Calculated properties

compound, space group, case, theory, remark, result
La3AgSiSe7, "P6_3, #173", "Mg at the La position, optimal growth conditions for forming the defect", r2SCAN with HSE06 band edges, further charges may be stable, "defect formation energy ΔH_D,q (q = +2, E_F = E_V) 1.98 eV; defect formation energy ΔH_D,q (q = +1, E_F = E_V) 1.70 eV; defect formation energy ΔH_D,q (q = -1, E_F = E_V) 2.02 eV"
In2Te2Se, "Cc, #9", "Mg at the In position, site at 0 0.09 0, multiplicity 4, Wyckoff letter a", r2SCAN+rVV10 with HSE06 band edges, -, (0/−1) thermodynamic transition level above the valence band edge 0.05 eV; (0/−1) thermodynamic transition level below the conduction band edge 1.64 eV
MgZr2Ti(101) surface, "P4/mmm, #123", "top layer a half layer of Ti, then Zr", r2SCAN, -, workfunction 3.62 eV
ZrPd, "P4/nmm, #129", -, HSE06, -, density of electronic states g(E) within roughly 0.2 eV on either side of the Fermi level 0.530 states/eV per atom; average band velocity magnitude at E_F 3.190 10⁵ m/s; Hill-averaged shear modulus G_H 53.26 GPa; modulus of elasticity (Hill average) 140.8 GPa; single-crystal elastic constant C11 173.9 GPa; single-crystal elastic constant C12 122.0 GPa
LiFe4(PO4)4, "C2, #5", -, r2SCAN+U, -, magnetisation μ_0M 0.044 T
BeInAlTe3Se, P1, -, PBEsol, -, Hill-averaged shear modulus G_H 20.98 GPa; modulus of elasticity (Hill average) 52.92 GPa; frequency of the highest optical mode at Γ in the computed cell 466.3 cm⁻¹; enthalpy of mixing ΔH_mix from the I-4 end members BeInAlSe4 and BeInAlTe4 9.056 meV/atom; Voigt-Reuss-Hill Poisson ratio ν_VRH 0.261; polycrystalline longitudinal elastic wave velocity v_l 3.561 km/s
CaEuTe2, "R-3m, #166", -, r2SCAN+rVV10, -, principal component of the electric field gradient at the calcium site 0.09 ×10²¹ V/m²; EFG asymmetry (Ca) 0.00; Ca quadrupolar coupling magnitude 0.089 MHz; maximum calcium nuclear quadrupole resonance (NQR) frequency 0.019 MHz; principal component of the electric field gradient at the europium site -0.39 ×10²¹ V/m²; EFG asymmetry (Eu) 0.00
BaEuCu2Te2F2, "P4mm, #99", -, r2SCAN, -, Eu quadrupolar coupling magnitude 163 MHz; maximum europium nuclear quadrupole resonance (NQR) frequency 48.8 MHz; principal component of the electric field gradient at the copper site 0.52 ×10²¹ V/m²; EFG asymmetry (Cu) 0.12; Cu quadrupolar coupling magnitude 2.76 MHz; maximum copper nuclear quadrupole resonance (NQR) frequency 1.38 MHz
CrNi14Ge, P4/mmm, -, r2SCAN, -, closest Ni–Ni contact distance 2.46 angstrom; closest Cr–Ni contact distance 2.48 angstrom; closest Ni–Ge contact distance 2.48 angstrom
Ca5Zr3F22, "P2_12_12, #18", -, r2SCAN, signs depend on the cell's orientation, piezoelectric matrix element d14 (strain-charge form) -0.7 pC/N; piezoelectric matrix element d25 (strain-charge form) 3.6 pC/N; piezoelectric matrix element d36 (strain-charge form) 0.5 pC/N
Ba2Sr3InGa5, P-6m2, -, r2SCAN, -, lightness (L*) 76; CIELAB a* -3; b* (CIELAB color) 3; CIELAB chroma 4
NiCuAl2, "Fm-3m, #225", -, PBEsol, -, volume 12.2 Å³ per atom
Mg2PdBi2, Ibam, -, r2SCAN, -, Pd 4d partial density of states at the Fermi level per eV per Pd atom 0.29; Bi 6s partial density of states at the Fermi level per eV per Bi atom 0.013; Bi 6p partial density of states at the Fermi level per eV per Bi atom 0.73
LaAgSi2, "Cmcm, #63", -, r2SCAN, -, reflectance at a wavelength of 450 nm 52 %; reflectance at a wavelength of 550 nm 47 %; reflectance at a wavelength of 633 nm 49 %; reflectance at a wavelength of 650 nm 50 %
amorphous Sc2O3, -, -, r2SCAN+rVV10, a learned potential made the glass, ρ 3.82 g cm⁻³
Zn2Ge2As3P, C2, -, r2SCAN shifted to the HSE06 gap, -, computed absorption threshold measured from the band-gap energy 0.11 eV; energy at which direct absorption first reaches 10 per micrometre 2.28 eV; absorption coefficient at 589 nm from direct transitions 5.7 per μm; maximum theoretical PV efficiency for a 0.5-micrometer-thick absorber (direct absorption only) 29.3 %